Calculated properties

| Compound | Symmetry | Method | Result |
|---|---|---|---|
| HgPb<sub>3</sub>STe<sub>3</sub> | R3m, No. 160 | DFT (LDA) | electron effective mass 0.39 m0 |
| Au3Hg | Pm-3m | DFT-r2SCAN | average volume per atom 18.4 Å^3/atom |